| crystal | space group | method | result |
|---|---|---|---|
| TaPbSe2 | P-6m2 | DFT (PBE) | unit cell volume 99.84 Å³; number of atoms in the cell 4; volume per atom 24.96 Å³ |
| tetragonal B3N2P | No. 119 | GFN1-xTB (tight binding) | conventional cell volume (12 atoms) 93.57 Å³ |
| orthorhombic Nb2Ag | No. 69 | PET-OMAD-S (machine-learned potential) | unit cell volume 205.9 Å³; number of atoms in the cell 12 |
| tetragonal MgMn2NiAs2 | No. 115 | r2SCAN meta-GGA | unit-cell volume (6 atoms) 102.7 Å³ |